Computed values

A neutral Ti vacancy in Bi2Ti4O11 (C2/c) (site 8f at 0.05 0.25 0.64, Ti-rich) was studied in DFT (r2SCAN), where its formation energy before relaxation equals 17.51 eV and its total magnetic moment change ΔM equals 2 μB. Within DFT (r2SCAN), cadmium mercury tetrathiocyanate (HgCd(SCN)4) (I-4, No. 82) is found to have a B_0 of 9 GPa. Cr8Mn3NiS16 (R3m, No. 160) was studied in r2SCAN shifted to the HSE06 gap, where its index of refraction at 589 nm for light polarized perpendicular to the c-axis equals 2.99 and its refractive index n_c at 589 nm equals 3.45. PtSr2Ge2 (C2/m, No. 12) was studied in DFT (r2SCAN), where its elastic constant C46 equals -4.2 GPa. The random-alloy phase of W(S1−xOx)2 (x = 0.2565) (R3m, No. 160) was studied in hybrid DFT (HSE06), where its bandgap calculated with spin–orbit coupling (SOC) equals 1.67 eV, its lowest direct bandgap E_g^dir at the computed k-points equals 2.59 eV and its calculated E_g bowing factor equals -0.44 eV. AuNdAs2 (Pnma, No. 62) was studied in DFT (r2SCAN), where its reflectance at 450 nm equals 50 %, its reflectance at 550 nm equals 51 %, its reflectance at 633 nm equals 49 % and its reflectance at 650 nm equals 49 %. NbWPt6 (P-6m2) was studied in DFT (r2SCAN) (remark: metallic, and in good metals electrons carry most of the heat), where its bulk modulus divided by modulus of rigidity equals 2.57, its longitudinal wave speed c_L equals 4.73 km s⁻¹, its sound velocity v_T (shear mode) equals 2.40 km s⁻¹, its average speed of sound equals 2.69 km s⁻¹, its Debye temperature θ_D equals 321 K and its amorphous limit of the lattice thermal conductivity equals 0.85 W/(m K). Within hybrid DFT (HSE06), N on O's site next to P on Si's site in ZrSiO4 (I41/amd) (remark: N_O–P_Si(+5) may not be converged; the host may rearrange around N_O–P_Si(+5); the host may rearrange around N_O(+4)) is found to have an E_bind for (N_O-P_Si)^••••• from N_O^•••• + P_Si^• (energy released on pairing) of -1.85 eV. Within hybrid DFT (HSE06), RbNa2AgSO (Pmn21) is found to have an average electron effective mass of 0.58 m0. Within r2SCAN+SOC, C10H13ClN2O4 (P2_1, No. 4) is found to have an energy separation of the spin-split valence bands of 0.00 meV and a conduction-band spin splitting of 0.00 meV. A neutral Se-on-C antisite defect in SnZr4C2Se (P-6m2, No. 187) (32-atom simulation cell, with respect to the elemental phases) was studied in DFT (r2SCAN), where its formation enthalpy equals 1.3 eV. Co3OF5 (P2_1, No. 4) was studied in r2SCAN+U, where its electric field gradient V_zz at O equals -3.46 ×10²¹ V/m², its quadrupole asymmetry parameter for oxygen equals 0.27, its magnitude of the O quadrupole coupling constant equals 2.14 MHz and its highest zero-field quadrupole resonance frequency of the O nuclei equals 0.634 MHz. Tb2Tl3SbSe6 (C2/m, No. 12) was studied in r2SCAN+rVV10 (remark: 4f levels left out), where its calculated energy gap equals 0.8 eV. ZnO (F-43m) (-0.8% uniaxial strain along [110]) was studied in DFT (LDA), where its lowest zone-center optical phonon frequency (negative if imaginary) equals 401.4 cm-1. KBiSe2 (R-3m) was studied in HSE06+SOC, where its intrinsic carrier density at 900 K equals 1.6e+17 per cm³. Within DFT (r2SCAN), aluminium nitride (AlN) (Fm-3m, No. 225) is found to have a F_vib(50 K) of 93 meV per atom, a F_vib(100 K) of 93 meV per atom, a F_vib(200 K) of 90 meV per atom, a F_vib(298 K) of 83 meV per atom, a F_vib(600 K) of 29 meV per atom and a F_vib(1000 K) of -95 meV per atom.